Q: What does MS2 give for ScLiGa2 [R-3m] (on the lattice of ScCuGa2)?
A: The N(E) within ~0.2 eV of E_F is 0.378 states/eV per atom and the mean carrier speed at the Fermi energy is 5.717 10⁵ m/s.

Task: estimate the r2SCAN result for Ti2RhSi2 [P4/mbm].
Answer: electronic DOS at the Fermi energy 0.52 per eV per atom

Q: What does r2SCAN give for Zr3FeSi3 [C2/m]?
A: The number of 4d electrons per zirconium atom in filled states is 3.2, the Zr 4d-band center vs. E_F (occupied states) is -2.26 eV, the number of 3d electrons per iron atom in filled states is 6.9, the Fe 3d-band center vs. E_F (occupied states) is -2.32 eV, the number of 3p electrons per silicon atom in filled states is 3.0 and the Si 3p-band center vs. E_F (occupied states) is -3.54 eV.

Task: estimate the r2SCAN result for Sc5Ni4Cu [P4/mmm].
Answer: mean Bader atomic volume of scandium 11.0 Å³, mean Bader atomic volume of nickel 20.6 Å³ and mean Bader atomic volume of copper 21.3 Å³